Hf3Si2 (P4/mbm) by OFR2 -> mean atomic volume 17.6 Å3/atom
PdYP (P6_3/mmc, #194) by r²SCAN -> incompressibility 123 GPa
L21 InMnPd2 by r²SCAN -> real part of the relative permittivity at 633 nm -4.7, optical dielectric constant (imaginary part, 633 nm) 7.1
LaY2In3Te6 (C2/m), at 300 K by r2SCAN+rVV10 -> upper cut-off frequency enclosing 50% of the integrated spectral thermal conductivity κ(ω) for 100 nm grains 32 cm-1, upper cut-off frequency enclosing 90% of the integrated spectral thermal conductivity κ(ω) for 100 nm grains 78 cm-1
Pb2OSe (P4/nmm, #129) by GGA-PBEsol -> calculated band-gap energy 0.74 eV
PuO2 (Fm-3m, #225) by HSE06 -> calculated direct gap E_g^dir 3.26 eV
non-crystalline silicon yttrium aluminum oxide (Si0.65Y0.24Al0.11O1.825) by r2SCAN+rVV10 (remark: a learned potential made the glass) -> Cahill minimum lattice thermal conductivity at 300 K 1.0 W/m·K, glass-limit thermal conductivity from Cahill's formula for T ≫ Θ_D 1.2 W/m·K, longitudinal wave velocity 5.59 km/s, transverse speed of sound 3.15 km/s
non-crystalline hafnium magnesium oxide (Hf0.5Mg0.5O1.5) by r2SCAN+rVV10 (remark: a learned potential made the glass) -> density d 6.98 g/cm3
Al2NiHf (Cmcm, #63) by r²SCAN -> main component V_zz of the EFG tensor at Hf -15.1 ×10²¹ V/m², EFG asymmetry parameter η at the Hf site 0.40, magnitude of e²qQ/h at the Hf site 1227 MHz, highest NQR transition frequency for Hf 259 MHz, main component V_zz of the EFG tensor at Ni 3.84 ×10²¹ V/m², EFG asymmetry parameter η at the Ni site 0.40
Rh2Te2IBr (Cm) by r2SCAN+rVV10 -> hole effective mass m_h* at 4° from the (100) normal 0.60 m₀, b-axis hole effective mass 1.1 m₀, m_h* (4° from c) 2.4 m₀
Cd5OS4 (I-4m2, #119), fluorine-for-sulfur substitution, Wyckoff position 4f (0, 0.5, 0.66) by r2SCAN with HSE06 band edges -> (+/0) thermodynamic transition level above the valence band edge 1.72 eV, (+/0) thermodynamic transition level below the conduction band edge 0.02 eV
Na2ThAu2Te4 (C2/m) by HSE06 -> calculated min. direct gap 1.249 eV
Co2ZrY2 (Immm, #71) by r²SCAN -> average Bader volume of Y 17.5 Å^3, average Bader volume of Zr 22.2 Å^3, average Bader volume of Co 23.2 Å^3
PdNiSb (F-43m) by GGA-PBEsol (remark: without LO-TO splitting) -> top zone-centre optical mode 246 cm-1
AuSn(0001) (P6_3/mmc) grown on MoO3(100) (Pnma) by r2SCAN+rVV10 -> closest atomic contact across the interface 2.10 angstrom, potential step due to the interface dipole -2.35 eV
AlIrNbLi (F-43m, #216) by r²SCAN -> spin-orbit-corrected cohesive energy E_coh 5.23 eV atom⁻¹
CeSr3S7 (Imm2, #44) by r2SCAN+rVV10 -> mean atomic volume 25.0 Å3/atom
Ni3PdGe4 (Pm) by r²SCAN -> mean Bader charge on nickel atoms -0.13 e, mean Bader charge on palladium atoms -0.43 e, mean Bader charge on germanium atoms 0.21 e
NiCrO5P (C2/c, #15) by r2SCAN+U and HSE06 -> static dielectric constant ε_0 7.7
Pb5S2SeTe2 (Imm2), (010) surface, 12.4 Å film by HSE06 -> average nearest-neighbor distance 2.862 angstrom, distance between the top and bottom atomic planes of the slab 10.06 angstrom, shortest nearest-neighbor distance 2.681 angstrom
SnAs2Se4 (R-3m) by r2SCAN+rVV10 -> ab-plane effective electron mass 0.13 m₀, electron effective mass along the c axis 0.90 m₀
Sc2Se3 (Fddd, #70), under biaxial strain of +1% in the (001) plane by PET-OMAD-S (machine-learned potential) -> mean atomic volume 23.6 Å3/atom
MgRhAg (P3m1) by r²SCAN -> Rh 4d partial density of states at the Fermi level per eV per Rh atom 0.86, Ag 4d partial density of states at the Fermi level per eV per Ag atom 0.077
CaSnCl4 (C2/m), on the lattice of CaSnBr4 by r2SCAN+rVV10 -> lowest zone-center optical phonon frequency (negative if imaginary) -38.26 cm-1
IrPS (Pca2_1, #29) by r2SCAN+rVV10 -> net magnetic moment μ 0.00 μB per atom
ZrS(001) (P4/nmm) grown on La2O2S(01-11) (P-3m1) by r2SCAN+rVV10 -> closest atomic contact across the interface 2.06 angstrom, potential step due to the interface dipole 0.46 eV
cubic perovskite CdRbF3 (110) surface, terminated by a half layer of F, with RbCdF beneath, from the bulk band edges by r²SCAN -> valence band maximum below the vacuum level 7.52 eV
kappa-phase FeMo4Hf9 by r²SCAN -> size of the spin moment per iron atom with spin-orbit interaction included 0.84 Bohr magnetons, net spin moment with SOC 0.86 μB per formula unit
Mo2AlGe3 (P1) by r²SCAN -> per-atom electron population of the occupied Mo(4d) states 5.6, occupied Mo 4d band center relative to the Fermi level -2.49 eV, per-atom electron population of the occupied Al(3p) states 2.0, occupied Al 3p band center relative to the Fermi level -4.47 eV, per-atom electron population of the occupied Ge(4s) states 1.3, occupied Ge 4s band center relative to the Fermi level -9.07 eV
Zn2Pt3Mg (Cmmm, #65) by r²SCAN -> hyperbolic window width 0.00 eV, average interband ε₂ between 800 and 2500 nm 17
Au3Ag5S4 (P1, #1) by r²SCAN -> K/μ 4.32, speed of longitudinal sound waves 2.26 km/s, sound velocity v_T (shear mode) 0.95 km/s, mean sound velocity v_m 1.08 km/s, θ_D 113 K, κ_L,min 0.29 W/m·K
AcCr3B4O12 (R32, #155) by r2SCAN+U -> distance to the convex hull 23 meV atom⁻¹, ρ_calc 5.03 g/cm3, formation energy E_f calculated with spin–orbit coupling (SOC) -2.753 eV atom⁻¹